Simulation summary

Q: What does a learned potential, harmonic, on a structure that the potential relaxed and DFT didn't give for Hf₂MoGe₂ (space group #127) (element: Ge)?
A: The upper-to-lower edge frequency ratio of the lowest phonon band gap (machine-learning potential, 1 if no gap) is 1, the MLIP zero-point energy E_ZPE is 32.0 meV per atom, the vibrational entropy at 298 K from a machine-learning potential is 163.0 J/(mol K), the centroid of the Ge partial VDOS from a machine-learned force field (MLFF) is 217 cm⁻¹ and the rms displacement of Ge along one axis at 298 K from a machine-learned potential is 0.061 Å.

Q: What does a learned potential, harmonic, on a structure that the potential relaxed and DFT didn't give for Cd(IO₃)₂ (space group #4)?
A: The upper-to-lower edge frequency ratio of the lowest phonon band gap (machine-learning potential, 1 if no gap) is 1.18, the MLIP zero-point energy E_ZPE is 62.9 meV per atom and the vibrational entropy at 298 K from a machine-learning potential is 221.4 J/(mol K).